CaRu4P3 (space group P4/mmm); r2SCAN; calculated Eg 0.00 eV
melt-quenched amorphous tantalum lanthanum aluminum oxide (Ta0.6La0.24Al0.16O2.1); r²SCAN+rVV10 (remark: a learned potential made the glass); average Born effective charge of Al 3.11 e; average Born effective charge of La 4.38 e; average Born effective charge of O -2.37 e; average Born effective charge of Ta 5.72 e